Computed values

When Ta2Si5C7 in R3m is calculated with r2SCAN, the density is 6.066 g/cm³, the mean distance to the nearest neighbour is 1.923 Å, the lattice constant a is 3.154 Å, the lattice constant c is 55.89 Å and the mean distance from the Ta site to its 4 nearest neighbours is 2.070 Å.
We ran r²SCAN+rVV10 on C20H24N2 in P-1 and found that its elastic constant (C45) is -1.7 GPa, its elastic constant (C46) is 2.2 GPa and its elastic constant (C56) is -1.4 GPa.
We ran r²SCAN+rVV10 on cubic TlBr (100) on top of cubic SrTiO3 (100), fit 2 and found that its work of separation is 0.441 J/m², its shortest distance across is 2.81 Å and its interface dipole is -0.211 eV.
When hafnium tetrachloride in P2/c (at T = 300 K) is calculated with r²SCAN+rVV10, the median speed (heat carriers along the best direction) is 1.3 km/s and the median lifetime (heat carriers along the best direction) is 7.0 ps.
We ran HSE06 on Au2AgZn in P4/mmm and found that its volume is 16.7 Å³ per atom.
We ran r2SCAN on HfTi2As2 in P4/mbm and found that its states at the Fermi level per eV per atom of its element (Hf 5d) is 0.62, its states at the Fermi level per eV per atom of its element (Ti 3d) is 0.65, its states at the Fermi level per eV per atom of its element (As 4s) is 0.008 and its states at the Fermi level per eV per atom of its element (As 4p) is 0.071.
When BaPd2SnSe4 in I-42m is calculated with r²SCAN+rVV10, the mean interband ε2 from 800 to 2500 nm is 15.
When tetragonal MoB (001) on top of α-W (100), fit 3 is calculated with r²SCAN+rVV10, the work of separation is 5.82 J/m², the shortest distance across is 2.18 Å and the contact potential is 0.341 eV.